HfZr3Ti2S4Se8 (space group P1, No. 1)
functional: r2SCAN+D3(BJ)
unit cell volume (18 atoms): 421.2 Å³

sodium tin sulfide Na2SnS3 (space group C2/m, No. 12)
functional: HSEsol
volume of the unit cell (24 atoms): 497.3 Å³

TiSnSSe3 (space group Cm, No. 8)
functional: PBE+D3(BJ)
volume of the conventional unit cell: 274.2 Å³
number of formula units Z: 2

CuInGeS4 (space group I-4)
functional: CHGNet 0.3.0 (machine-learned potential)
unit cell volume: 321.3 Å³
number of atoms in the cell: 14

Sr6GeO8 (space group Fm-3m, No. 225)
functional: PET-OMat-S+D3(BJ) (machine-learned potential)
unit cell volume (60 atoms): 1011 Å³

Ba2LaRu6Sb6 (space group Fmmm)
functional: r2SCAN
unit cell volume: 1401 Å³
number of formula units Z: 4
volume per atom: 23.35 Å³

intermetallic SrIn (space group P63/mmc, No. 194)
functional: MS1
unit cell volume (Z = 4): 332.5 Å³

FePdB (space group Ima2)
functional: PBEsol
cell volume (12 atoms): 123.6 Å³
volume per atom: 10.30 Å³

cadmium tin arsenide (space group Ama2, No. 40)
functional: WC
unit cell volume (Z = 8): 896.2 Å³

sodium barium oxide Na2BaO2 (space group P-3m1, No. 164)
functional: HSE06
unit cell volume: 84.16 Å³
number of formula units Z: 1

SrMg2TeO6 (space group R-3, No. 148)
functional: LDA
unit cell volume (hexagonal axes, 30 atoms): 371.6 Å³

barium gallium tin selenide Ba4Ga4SnSe12 (space group P-421c, No. 114)
functional: revPBE
cell volume V: 1323 Å³
number of formula units Z: 2
volume per atom: 31.49 Å³

Sc2S2Se (space group I-4m2, No. 119)
functional: r2SCAN
volume of the unit cell: 242.7 Å³
number of formula units Z: 2

LaHoO2Te (space group I4mm, No. 107)
functional: r2SCAN
cell volume V: 205.5 Å³
number of atoms in the cell: 10

intermetallic Rh4Zn3Ga (space group P4/mmm, No. 123)
functional: r2SCAN
cell volume V: 106.5 Å³
number of atoms in the cell: 8

magnesium tantalum nitride MgTaN2 (space group P63/mmc, No. 194)
functional: r2SCAN
cell volume (8 atoms): 82.48 Å³

Ni2TaPO7 (space group Cm, No. 8)
functional: MACE-MPA-0 (machine-learned potential)
remark: not the ground state
volume of the unit cell: 268.8 Å³
number of formula units Z: 2

intermetallic ScNbNi4Al2 (space group P4/mmm, No. 123)
functional: r2SCAN
conventional cell volume: 107.4 Å³
number of formula units Z: 1
volume per atom: 13.42 Å³

intermetallic ZnPd3 (space group P63/mmc, No. 194)
functional: HSE06
conventional cell volume: 117.9 Å³
number of atoms in the cell: 8

calcium ruthenium chloride Ca2RuCl6 (space group C2/m, No. 12)
functional: r2SCAN
unit cell volume (18 atoms): 464.4 Å³

LaRh2Si2P (space group I4/mmm, No. 139)
functional: MACE-MPA-0 (machine-learned potential)
cell volume (Z = 2): 232.7 Å³

lanthanum scandium aluminum oxide La2ScAlO6 (space group I4/m, No. 87)
functional: PBEsol
unit cell volume: 237.0 Å³
number of atoms in the cell: 20

zinc metasilicate (space group Pnc2, No. 30)
functional: PBEsol
cell volume: 173.6 Å³
number of atoms in the cell: 20

Cl (space group C2/m)
functional: PET-OMAD-S+D3(BJ) (machine-learned potential)
unit cell volume: 198.1 Å³
number of atoms in the cell: 8
volume per atom: 24.77 Å³

Ba3Al2Ge4 (space group C2/m)
functional: PET-MAD-S 1.6+D3(BJ) (machine-learned potential)
cell volume V: 477.2 Å³
number of formula units Z: 2
volume per atom: 26.51 Å³

hafnium rhodium arsenide HfRh5As (space group P4/mmm, No. 123)
functional: r2SCAN
cell volume: 106.7 Å³
number of atoms in the cell: 7

strontium iron germanide SrFeGe3 (space group I4mm, No. 107)
functional: r2SCAN
unit-cell volume: 199.3 Å³
number of formula units Z: 2

cobalt copper cadmium nitride Co3Cu3Cd2N2 (space group P-4m2, No. 115)
functional: r2SCAN
remark: doubtful
unit cell volume (10 atoms): 116.1 Å³

cadmium manganese telluride CdMnTe2 (space group Cm, No. 8)
functional: PET-OMat-S (machine-learned potential)
cell volume V: 272.8 Å³
number of formula units Z: 2
volume per atom: 34.10 Å³

AlP3N4 (space group Pmm2)
functional: LDA
conventional cell volume: 88.93 Å³
number of atoms in the cell: 8

ordered Mg0.5Cd0.5GeP2 (space group I-4, No. 82)
functional: PBEsol
conventional cell volume (16 atoms): 352.4 Å³

La2Ag2SiAl (space group P3m1, No. 156)
functional: PET-OMat-S (machine-learned potential)
volume of the unit cell: 148.5 Å³
number of atoms in the cell: 6
volume per atom: 24.75 Å³